* MoGeSi (P4/nmm): PBEsol+DMFT electronic heat capacity coefficient γ 1.029 mJ/(mol K²)
* CuVO4 (Imma): r2SCAN+rVV10 vibrational entropy (50 K) 5.4 J/(mol K), vibrational entropy (100 K) 23.4 J/(mol K), vibrational entropy (200 K) 66.0 J/(mol K), vibrational entropy (298 K) 104.4 J/(mol K), vibrational entropy (600 K) 190.2 J/(mol K), vibrational entropy (1000 K) 262.2 J/(mol K)
* Ti<sub>2</sub>VS<sub>6</sub> (P-1): r2SCAN+rVV10 energy above hull 26 meV/atom, cohesive energy 5.03 eV/atom, states at Fermi level 0.12 per eV per atom, unenhanced Sommerfeld coefficient 2.43 mJ/(mol K²), density 3.33 g/cm³
* K<sub>2</sub>YUS<sub>4</sub> (P2/m): r2SCAN+rVV10 energy above hull 8 meV/atom, cohesive energy 5.05 eV/atom, states at Fermi level 0.10 per eV per atom, unenhanced Sommerfeld coefficient 1.84 mJ/(mol K²), density 4.24 g/cm³, formation energy with spin-orbit coupling -1.974 eV/atom
* NbFeRhGa (F-43m): DFT (r2SCAN) energy above hull 71 meV/atom, cohesive energy 5.25 eV/atom, states at Fermi level 0.32 per eV per atom, unenhanced Sommerfeld coefficient 3.00 mJ/(mol K²), density 9.38 g/cm³
* AuNb<sub>8</sub>Se<sub>20</sub> (C2/m): r2SCAN+rVV10 energy above hull 0.0 meV/atom, cohesive energy 4.73 eV/atom, states at Fermi level 0.32 per eV per atom, unenhanced Sommerfeld coefficient 21.5 mJ/(mol K²), density 6.35 g/cm³, formation energy with spin-orbit coupling -0.865 eV/atom
* WMoC (P-3m1): PBEsol+DMFT electronic heat capacity coefficient γ 3.549 mJ/(mol K²)
* Cu10Sn3: DFT (r2SCAN) volume change on forming from the elements -8.57 %, heat of formation 2.46 kJ/mol, energy above competing phases 32 kJ/mol